Simulation summary

At the r²SCAN + SOC level, MgMnCu4Al2 in P4/mmm shows an orbital contribution to the Cu magnetic moment with spins oriented along the c axis of 0.002 μB and a m$_L$(Cu) with spins along the a direction of 0.002 μB.

At the r²SCAN + SOC level, Co3Sn2 in R-3m shows an orbital contribution to the Co magnetic moment with spins oriented along the c axis of 0.066 μB and a m$_L$(Co) with spins along the a direction of 0.074 μB.

According to r²SCAN + SOC, CoNi2Rh in I-4m2 has an orbital contribution to the Co magnetic moment with spins oriented along the c axis of 0.082 μB and a m$_L$(Co) with spins along the a direction of 0.079 μB.

According to r²SCAN + SOC, Ni2RhPt in I4/mmm has an orbital contribution to the Ni magnetic moment with spins oriented along the c axis of 0.057 μB and a m$_L$(Pt) with spins along the a direction of 0.118 μB.

At the r²SCAN + SOC level, Ba$_2$MnNbS$_6$ in No. 225 shows an orbital contribution to the Nb magnetic moment with spins oriented along the c axis of -0.006 μB and a m$_L$(Nb) with spins along the a direction of 0.000 μB.

According to r²SCAN + SOC, CaCo$_9$Mg$_2$ in No. 166 has a m$_L$(Ca) with spins along the a direction of -0.002 μB.

According to r²SCAN + SOC, CrGdO$_4$ in No. 98 has an orbital contribution to the Cr magnetic moment with spins oriented along the c axis of -0.015 μB and a m$_L$(Cr) with spins along the a direction of -0.016 μB.

According to r²SCAN + SOC, RbBe2CrF8 in R-3 has an orbital contribution to the Cr magnetic moment with spins oriented along the c axis of -0.027 μB and a m$_L$(Cr) with spins along the a direction of -0.027 μB.

According to r²SCAN + SOC, MoNi3Rh3 in P63/m has an orbital contribution to the Ni magnetic moment with spins oriented along the c axis of 0.050 μB, an orbital contribution to the Rh magnetic moment with spins oriented along the c axis of 0.010 μB, a m$_L$(Mo) with spins along the a direction of -0.002 μB, a m$_L$(Ni) with spins along the a direction of 0.051 μB and a m$_L$(Rh) with spins along the a direction of 0.009 μB.

At the r²SCAN + SOC level, Al$_2$Fe$_2$IrPdTi$_2$ in No. 115 shows an Ir orbital magnetic moment (spin quantization axis along [110]) of 0.005 μB, a Pd orbital magnetic moment (spin quantization axis along [110]) of 0.002 μB, an orbital contribution to the Ir magnetic moment with spins oriented along the c axis of 0.003 μB and an orbital contribution to the Pd magnetic moment with spins oriented along the c axis of 0.001 μB.

At the r²SCAN + SOC level, As$_2$RuSrV in No. 119 shows a μ$_{orb}$ of V (spins ∥ b) of -0.018 μB.

At the r²SCAN + SOC level, HfCoNiPt in Pmmm shows a μ$_{orb}$ of Hf (spins ∥ b) of -0.009 μB, a μ$_{orb}$ of Ni (spins ∥ b) of 0.005 μB, a μ$_{orb}$ of Pt (spins ∥ b) of 0.026 μB and an orbital contribution to the Co magnetic moment with spins oriented along the c axis of 0.060 μB.

According to r²SCAN + SOC, C$_4$Ca$_2$Co$_3$Fe$_2$ in No. 69 has a μ$_{orb}$ of Fe (spins ∥ b) of 0.004 μB.

According to r²SCAN + SOC, Au$_2$NiRh in No. 99 has an orbital contribution to the Ni magnetic moment with spins oriented along the c axis of 0.060 μB and a m$_L$(Ni) with spins along the a direction of 0.048 μB.

At the r²SCAN + SOC level, Cu$_2$MnNi$_9$ in No. 123 shows an orbital contribution to the Cu magnetic moment with spins oriented along the c axis of 0.004 μB and a m$_L$(Cu) with spins along the a direction of 0.003 μB.

According to r²SCAN + SOC, FeTiV in No. 63 has a m$_L$(Ti) with spins along the a direction of -0.007 μB, a m$_L$(V) with spins along the a direction of -0.014 μB and a μ$_{orb}$ of V (spins ∥ b) of -0.013 μB.